DFT results

* orthorhombic lanthanum copper oxide La<sub>2</sub>Cu<sub>2</sub>O<sub>5</sub> in Pbam, (001) in-plane biaxial strain of -1.2%: PBEsol+DMFT largest lasting moment of a d shell in the paramagnet 0.775 μB, largest instantaneous moment of a d shell 0.920 μB